crystal & functional & remark & valence offset (film less substrate) [eV] & conduction offset (film less substrate) [eV] \\
\hline
I-42d AgInSe$_{2}$(110)/I-42d ZnSnAs$_{2}$(110) & hybrid DFT (HSE06) & not checked against measurements & -0.59 & -0.36 \\
Fm-3m NaI(100)/Pnma GeSe(100) & r2SCAN+rVV10 with HSE06 band edges & - & -1.32 & 1.82 \\
P-4m2 HgCdTe$_{2}$(100) [zincblende (110)]/P-4m2 CdZnTe$_{2}$(100) [zincblende (110)], fit 3 & r2SCAN+rVV10 with HSE06 band edges & - & 0.160 & -0.937 \\
F-43m GaSb(110)/Pm-3m BaZrO$_{3}$(110), fit 4 & r2SCAN+rVV10 with HSE06 band edges & - & 3.99 & -0.0797 \\